[r²SCAN] Mg3Au4Al in P4/mmm: shear modulus G = 33.6 GPa, elastic modulus = 90.9 GPa, Poisson's ratio ν = 0.35, density ρ = 10.8 g/cc, bulk modulus under hydrostatic loading = 102 GPa, universal anisotropy = 2.5
[r²SCAN] Ba3MgTe4 in No. 62: average volume per atom = 41 Å^3/atom